DFT results

## CaPt2SnSi (#129)
r2SCAN results
reflectance (450 nm): 52 %
reflectance (550 nm): 61 %
reflectance (633 nm): 65 %
reflectance (650 nm): 66 %

## Sc6Ag2CO (#225)
r2SCAN results
shear modulus: 55.5 GPa
Young's modulus: 141 GPa
Poisson ratio: 0.27
density: 4.82 g/cm³
hydrostatic bulk modulus: 104 GPa
universal anisotropy index: 0.03

## Li4GeO4 (Cmcm), interstitial Li, in the growth that favours it most
r2SCAN with HSE06 band edges results
formation energy with Fermi level in mid gap: 0.55 eV

## W2MoO6 (#162)
r2SCAN results
remark: doubtful: the average over energy may be far from the value at the Fermi level itself, and can even change the other way
density of states within about 0.2 eV of the Fermi level: 0.413 states/eV per atom

## CsNp(SO4)2 (#14)
r2SCAN results
net moment: 0.3 μB/atom

## BaNi2F6 (#162)
r2SCAN+U results
shear modulus: 23.8 GPa
Young's modulus: 64.4 GPa
Poisson ratio: 0.35
density: 4.48 g/cm³
hydrostatic bulk modulus: 71.7 GPa
universal anisotropy index: 1.4

## DyOF (R-3m), C on O's site
HSE06 results
remark: further charges may be stable; 4f levels left out
transition level above valence band (0/-1): 3.54 eV
transition level below conduction band (0/-1): 3.13 eV
transition level above valence band (-1/-2): 4.26 eV
transition level below conduction band (-1/-2): 2.40 eV

## ThCo2Si2 (#139)
r2SCAN results
states at Fermi level with spin-orbit coupling: 0.53 per eV per atom

## LiLa2RuO6 (#12), -1.2% biaxial strain parallel to (001)
SevenNet-l3i5 (machine-learned potential) results
energy relative to the unstrained cell: 2.030 meV/atom
mean in-plane stress, positive in tension: -2.186 GPa

## BeBrCl (#46)
r2SCAN+rVV10 results
electron mass (along a): 0.51 m_e
electron mass (along b): 0.56 m_e
electron mass (along c): 0.68 m_e

## Hf2V2C3 (C2/m)
r2SCAN results
states at the Fermi level: 0.37 per eV per atom

## AgScS2 (#164), Ag_{i}, optimal growth conditions for forming the defect
r2SCAN with HSE06 band edges results
formation energy with Fermi level in mid gap: 0.75 eV

## RbKIn2Te4 (I422)
r2SCAN+rVV10 results
calculated band gap: 1.4 eV

## Ac2GeF8 (#5)
r2SCAN results
hole mass (along b): 1.8 m_e

## Hf2CS (#160)
r2SCAN results
reflectance (450 nm): 35 %
reflectance (550 nm): 41 %
reflectance (633 nm): 46 %
reflectance (650 nm): 47 %

## SrLaCoO4 (#63), 300 K
r2SCAN+U results
cubic forces at classical thermal displacements percent of harmonic: 15
four phonon percent of heat carrying phonons scattering: 11
tunnelling percent of conductivity: 11

## KAg2IrBr8 (#2)
r2SCAN+rVV10 results
field gradient Vzz (K): -1.44 ×10²¹ V/m²
field gradient's asymmetry (K): 0.90
quadrupole coupling size (K): 2.10 MHz
highest NQR line (K): 1.19 MHz
field gradient's asymmetry (Ag): 0.93

## Mn3WO6 (#146)
r2SCAN+U results
mean electron mass: 1.80 m_e

## NiLa3O (#221)
r2SCAN results
volume: 24 Å³/atom

## BGa2As2Sb (#156)
HLE17 results
hole mass (harmonic mean over directions): 0.126 m_e

## K2Pa2S5 (#64)
HSE06 results
sizes of the largest moments within atomic spheres (Pa): 0.85 μB

## TlCaGeCl5 (#15)
r2SCAN+rVV10 results
calculated band gap: 3.9 eV

## ZnMoO4·H2O (#15)
r2SCAN shifted to the HSE06 gap results
refractive index at long wavelengths: 1.87
electronic permittivity: 3.49
refractive index at 589 nm: 1.91
birefringence at long wavelengths: 0.089
birefringence at 589 nm: 0.093
Abbe number: 31

## ScHfInGa (#99)
r2SCAN results
field gradient Vzz (Ga): -9.81 ×10²¹ V/m²
field gradient's asymmetry (Ga): 0.00
quadrupole coupling size (Ga): 40.6 MHz
highest NQR line (Ga): 20.3 MHz